DFT results

* Ca4Mg3Cu in P4/mmm: DFT (r2SCAN) mean Bader basin volume (Ca) 17.5 Å³, mean Bader basin volume (Mg) 41.8 Å³, mean Bader basin volume (Cu) 35.1 Å³
* Ti<sub>8</sub>Mo<sub>2</sub>Os in C2/m: DFT (r2SCAN) mean Bader basin volume (Ti) 12.4 Å³, mean Bader basin volume (Mo) 24.4 Å³, mean Bader basin volume (Os) 29.9 Å³
* C12H26O2 in P21/c: r²SCAN+rVV10 mean Bader basin volume (C) 7.9 Å³, mean Bader basin volume (H) 6.0 Å³, mean Bader basin volume (O) 16.4 Å³
* Ni<sub>3</sub>Zn<sub>3</sub>Ge in R-3m: DFT (r2SCAN) mean Bader basin volume (Ni) 12.3 Å³, mean Bader basin volume (Zn) 12.6 Å³, mean Bader basin volume (Ge) 15.8 Å³
* LiBC<sub>4</sub>N<sub>4</sub> in P-43m: DFT (r2SCAN) mean Bader basin volume (Li) 3.2 Å³, mean Bader basin volume (B) 2.0 Å³, mean Bader basin volume (C) 13.0 Å³, mean Bader basin volume (N) 25.5 Å³
* Hf<sub>2</sub>Zr<sub>4</sub>Al<sub>3</sub>N<sub>3</sub> in C2/c: DFT (r2SCAN) mean Bader basin volume (Hf) 14.6 Å³, mean Bader basin volume (Zr) 14.6 Å³, mean Bader basin volume (Al) 23.2 Å³, mean Bader basin volume (N) 12.1 Å³
* DyCuOSe in P4/nmm: DFT (r2SCAN) mean Bader basin volume (Dy) 14.4 Å³, mean Bader basin volume (Cu) 13.1 Å³, mean Bader basin volume (O) 12.0 Å³, mean Bader basin volume (Se) 25.5 Å³
* YScSe3 in C2: r²SCAN+rVV10 mean Bader basin volume (Y) 14.8 Å³, mean Bader basin volume (Sc) 10.9 Å³, mean Bader basin volume (Se) 34.6 Å³
* Sc<sub>3</sub>Te<sub>4</sub> in Cmmm: r²SCAN+rVV10 mean Bader basin volume (Sc) 12.0 Å³, mean Bader basin volume (Te) 40.1 Å³
* ζ-Ti<sub>4</sub>N<sub>3</sub>: DFT (r2SCAN) mean Bader basin volume (Ti) 10.2 Å³, mean Bader basin volume (N) 11.3 Å³
* Ba<sub>2</sub>Ru<sub>3</sub>O<sub>9</sub>(OH) in P2<sub>1</sub>2<sub>1</sub>2<sub>1</sub>: DFT (r2SCAN) mean Bader basin volume (Ba) 24.0 Å³, mean Bader basin volume (Ru) 9.9 Å³, mean Bader basin volume (O) 13.4 Å³, mean Bader basin volume (H) 2.6 Å³
* Y<sub>2</sub>Pd<sub>3</sub>CuSn<sub>4</sub> in P-4m2: DFT (r2SCAN) mean Bader basin volume (Y) 17.7 Å³, mean Bader basin volume (Pd) 23.2 Å³, mean Bader basin volume (Cu) 16.4 Å³, mean Bader basin volume (Sn) 22.9 Å³
* ScCo4Sn in F-43m: DFT (r2SCAN) mean Bader basin volume (Sc) 10.3 Å³, mean Bader basin volume (Co) 13.3 Å³, mean Bader basin volume (Sn) 19.8 Å³
* Li<sub>3</sub>PaS<sub>4</sub> in P2/c: DFT (r2SCAN) mean Bader basin volume (Li) 3.9 Å³, mean Bader basin volume (Pa) 18.3 Å³, mean Bader basin volume (S) 31.4 Å³
* KBS<sub>2</sub> in R-3c: DFT (r2SCAN) mean Bader basin volume (K) 22.1 Å³, mean Bader basin volume (B) 4.7 Å³, mean Bader basin volume (S) 36.4 Å³
* SmCo9Si4 in I4/mcm: DFT (r2SCAN) mean Bader basin volume (Sm) 16.7 Å³, mean Bader basin volume (Co) 11.6 Å³, mean Bader basin volume (Si) 12.2 Å³
* Cr<sub>2</sub>TiTe<sub>4</sub> in C2/m: r²SCAN+rVV10 mean Bader basin volume (Cr) 12.6 Å³, mean Bader basin volume (Ti) 12.0 Å³, mean Bader basin volume (Te) 34.3 Å³
* Y<sub>4</sub>GeAs<sub>2</sub> in I-42d: DFT (r2SCAN) mean Bader basin volume (Y) 17.0 Å³, mean Bader basin volume (Ge) 34.3 Å³, mean Bader basin volume (As) 33.1 Å³
* TiW in P2<sub>1</sub>/m: DFT (r2SCAN) mean Bader basin volume (Ti) 11.6 Å³, mean Bader basin volume (W) 20.7 Å³
* BaAuAl<sub>2</sub> in Cmcm: DFT (r2SCAN) mean Bader basin volume (Ba) 29.4 Å³, mean Bader basin volume (Au) 37.5 Å³, mean Bader basin volume (Al) 17.3 Å³
* CaGaNbO<sub>5</sub> in C2/c: DFT (r2SCAN) mean Bader basin volume (Ca) 12.7 Å³, mean Bader basin volume (Ga) 8.7 Å³, mean Bader basin volume (Nb) 8.8 Å³, mean Bader basin volume (O) 14.7 Å³
* C<sub>18</sub>H<sub>19</sub>NO<sub>2</sub> in P-1: r²SCAN+rVV10 mean Bader basin volume (C) 10.0 Å³, mean Bader basin volume (H) 6.7 Å³, mean Bader basin volume (O) 18.8 Å³, mean Bader basin volume (N) 10.9 Å³
* ThNi<sub>2</sub>H<sub>2</sub> in P6/mmm: DFT (r2SCAN) mean Bader basin volume (Th) 20.1 Å³, mean Bader basin volume (Ni) 13.6 Å³, mean Bader basin volume (H) 4.6 Å³
* Ni3Rh4Si in I4/mmm: DFT (r2SCAN) mean Bader basin volume (Ni) 10.1 Å³, mean Bader basin volume (Rh) 14.8 Å³, mean Bader basin volume (Si) 9.6 Å³
* RaAg6Cl8 in R-3: r²SCAN+rVV10 mean Bader basin volume (Ag) 20.7 Å³, mean Bader basin volume (Ra) 30.5 Å³, mean Bader basin volume (Cl) 27.3 Å³
* Na<sub>3</sub>Sn<sub>2</sub>TaSe<sub>6</sub> in C2/m: r²SCAN+rVV10 mean Bader basin volume (Na) 9.6 Å³, mean Bader basin volume (Sn) 22.0 Å³, mean Bader basin volume (Ta) 14.0 Å³, mean Bader basin volume (Se) 34.2 Å³
* La<sub>2</sub>AgInSe<sub>5</sub> in Cmc2<sub>1</sub>: r²SCAN+rVV10 mean Bader basin volume (Ag) 19.7 Å³, mean Bader basin volume (La) 21.8 Å³, mean Bader basin volume (In) 17.3 Å³, mean Bader basin volume (Se) 29.3 Å³
* CdBiSb in P1: r²SCAN+rVV10 mean Bader basin volume (Cd) 23.9 Å³, mean Bader basin volume (Bi) 31.1 Å³, mean Bader basin volume (Sb) 31.6 Å³
* V<sub>2</sub>Ir<sub>9</sub>Pt in P4/mmm: DFT (r2SCAN) mean Bader basin volume (V) 8.4 Å³, mean Bader basin volume (Ir) 15.2 Å³, mean Bader basin volume (Pt) 14.8 Å³
* SrCoNi<sub>2</sub> in R-3m: DFT (r2SCAN) mean Bader basin volume (Sr) 20.4 Å³, mean Bader basin volume (Co) 18.1 Å³, mean Bader basin volume (Ni) 17.9 Å³
* Cu<sub>10</sub>Hg<sub>3</sub>Zn<sub>2</sub>Sn<sub>5</sub>S<sub>20</sub> in C2: DFT (r2SCAN) mean Bader basin volume (Cu) 14.0 Å³, mean Bader basin volume (Hg) 24.0 Å³, mean Bader basin volume (Zn) 13.4 Å³, mean Bader basin volume (Sn) 18.9 Å³, mean Bader basin volume (S) 24.8 Å³
* Ca<sub>3</sub>GeTe<sub>4</sub> in Pmn2<sub>1</sub>: r²SCAN+rVV10 mean Bader basin volume (Ca) 14.7 Å³, mean Bader basin volume (Ge) 22.4 Å³, mean Bader basin volume (Te) 46.0 Å³